Simulation summary

With r²SCAN, we obtain for Ca2AgAu3Ga4 (space group P-4m2) an interband ε2 (0.5 eV) of 118, an interband ε2 (0.75 eV) of 56, an interband ε2 (1 eV) of 30, an interband ε2 (1.25 eV) of 22, an interband ε2 (1.5 eV) of 17 and an interband ε2 (2 eV) of 18.
Calculations on In3Sr4 (space group R-3) with r²SCAN yield an interband ε2 (0.5 eV) of 81, an interband ε2 (0.75 eV) of 66, an interband ε2 (1 eV) of 40, an interband ε2 (1.25 eV) of 25, an interband ε2 (1.5 eV) of 17 and an interband ε2 (2 eV) of 11.
Calculations on Be8Mo3Ru (space group P3m1) with r²SCAN yield an interband ε2 (0.5 eV) of 73, an interband ε2 (0.75 eV) of 65, an interband ε2 (1 eV) of 44, an interband ε2 (1.25 eV) of 38, an interband ε2 (1.5 eV) of 32 and an interband ε2 (2 eV) of 26.
Calculations on Mn2RuV3 (space group P4/mmm) with r²SCAN yield an interband ε2 (0.5 eV) of 60, an interband ε2 (0.75 eV) of 54, an interband ε2 (1 eV) of 39, an interband ε2 (1.25 eV) of 35, an interband ε2 (1.5 eV) of 27 and an interband ε2 (2 eV) of 25.
Calculations on Hf8Si (space group I4/mmm) with r²SCAN yield an interband ε2 (3 eV) of 14 and an interband ε2 (5 eV) of 9.9.
With r²SCAN, we obtain for BaCuF6 (space group R-3m) an interband ε2 (0.5 eV) of 1.8, an interband ε2 (0.75 eV) of 0.00, an interband ε2 (1 eV) of 0.02, an interband ε2 (1.25 eV) of 0.77, an interband ε2 (1.5 eV) of 3.8 and an interband ε2 (2 eV) of 0.99.
Calculations on B3W4 (space group C2/m) with r²SCAN yield an interband ε2 (3 eV) of 12 and an interband ε2 (5 eV) of 13.
Calculations on AsPd3Sb (space group C2/m) with r²SCAN yield an interband ε2 (3 eV) of 10 and an interband ε2 (5 eV) of 7.5.
With r²SCAN, we obtain for LaPt2Zn3 (space group P6/mmm) an interband ε2 (0.5 eV) of 69, an interband ε2 (0.75 eV) of 40, an interband ε2 (1 eV) of 32, an interband ε2 (1.25 eV) of 19, an interband ε2 (1.5 eV) of 12 and an interband ε2 (2 eV) of 9.2.
With r²SCAN, we obtain for Ge2Y3Zn3 (space group Cmcm) an interband ε2 (3 eV) of 11 and an interband ε2 (5 eV) of 9.0.
Calculations on CaPd2Al2 (space group I4/mmm) with r²SCAN yield an interband ε2 (3 eV) of 4.0 and an interband ε2 (5 eV) of 4.9.
Calculations on BaPdInGa (space group R3m) with r²SCAN yield an interband ε2 (0.5 eV) of 45, an interband ε2 (0.75 eV) of 25, an interband ε2 (1 eV) of 21, an interband ε2 (1.25 eV) of 25, an interband ε2 (1.5 eV) of 15 and an interband ε2 (2 eV) of 8.4.
Calculations on CuSc2Se4 (space group Fd-3m) with r²SCAN yield an interband ε2 (3 eV) of 9.6 and an interband ε2 (5 eV) of 9.5.
Calculations on Fe3Ge2Ti2 (space group R3m) with r²SCAN yield an interband ε2 (3 eV) of 20 and an interband ε2 (5 eV) of 11.
Calculations on AlHfTi (space group P6_3/mmc) with r²SCAN yield an interband ε2 (0.5 eV) of 20, an interband ε2 (0.75 eV) of 17, an interband ε2 (1 eV) of 27, an interband ε2 (1.25 eV) of 28, an interband ε2 (1.5 eV) of 28 and an interband ε2 (2 eV) of 21.
With r²SCAN, we obtain for Hf5Zr2N2 (space group C2/m) an interband ε2 (0.5 eV) of 76, an interband ε2 (0.75 eV) of 45, an interband ε2 (1 eV) of 30, an interband ε2 (1.25 eV) of 26, an interband ε2 (1.5 eV) of 23 and an interband ε2 (2 eV) of 20.